DFT results

Formula & Space group & Method & Result \\
\hline
IrRbCs2O6 & Fm-3m, no. 225 & PBEsol & volume 18.8 Å³ per atom \\
Bi2SrBaO6 & R3, no. 146 & HSE06 & calculated band gap 1.27 eV \\